With LDA+U, we obtain for AuBiO2 (space group P63/mmc, No. 194) a volume of the unit cell of 142.0 Å³, a number of atoms in the cell of 8 and a volume per atom of 17.75 Å³. Calculations on Ni2In-type BaH2 with SevenNet-l3i5+D3(BJ) (machine-learned potential) yield a volume of the unit cell (6 atoms) of 100.4 Å³. Calculations on CsSn3Sb3 (space group Pnma, No. 62) with HSE06 yield a unit cell volume (28 atoms) of 1071 Å³ and a volume per atom of 38.25 Å³. Calculations on Sc2Hf2BiSb (space group I4mm, No. 107) with PBEsol yield a volume of the conventional unit cell of 270.8 Å³, a number of atoms in the cell of 12 and a volume per atom of 22.56 Å³. Calculations on BiGa2Al3As6 (space group P3m1, No. 156) with PBEsol+SOC yield a conventional cell volume (12 atoms) of 295.1 Å³. With PBEsol, we obtain for NbO2 (space group I41/amd) a volume of the conventional unit cell (12 atoms) of 138.8 Å³. Calculations on NiAl4 (space group I4/m, No. 87) with HSE06 yield a conventional cell volume of 144.5 Å³ and a number of atoms in the cell of 10. With r2SCAN+rVV10, we obtain for TeOF2 (space group P21) a volume of the unit cell (Z = 4) of 233.9 Å³. Calculations on SrZrSe3 (space group Pnma, No. 62) with HSE06+D3 yield a volume of the unit cell of 488.8 Å³ and a number of formula units Z of 4. Calculations on Mn3WO6 (space group R-3) with r2SCAN+U yield a unit cell volume (hexagonal axes, 60 atoms) of 717.0 Å³. With PBEsol, we obtain for InGa2NAs2 (space group Imm2, No. 44) a conventional cell volume (Z = 2) of 239.1 Å³. Calculations on RbCl2 (space group I4/mmm, No. 139) with PET-OMAD-S (machine-learned potential) yield a cell volume of 401.6 Å³, a number of formula units Z of 4 and a volume per atom of 33.47 Å³.